DFT results

FrF<sub>2</sub> [I4/mmm, tetragonal]
functional: DFT-r2SCAN
F spin moment magnitude (with SOC): 0.47 μ_B

YbCu2Mo3O12 [P21/m]
functional: r2SCAN+U
Yb spin moment magnitude (with SOC): 0.66 μ_B
Cu spin moment magnitude (with SOC): 0.49 μ_B
total spin mag. moment incl. SO coupling: 1.90 μB per formula unit

Ta<sub>6</sub>CrAl [Pm-3, cubic]
functional: DFT-r2SCAN
Cr spin moment magnitude (with SOC): 2.46 μ_B
total spin mag. moment incl. SO coupling: 1.31 μB per formula unit

CaBi<sub>2</sub>RhO<sub>6</sub> [P2<sub>1</sub>/c, monoclinic]
functional: DFT-r2SCAN
Rh spin moment magnitude (with SOC): 0.42 μ_B
total spin mag. moment incl. SO coupling: 0.96 μB per formula unit